Within r2SCAN, Ag3AsO4 (R3c) is found to have a bulk modulus B_0 of 78 GPa.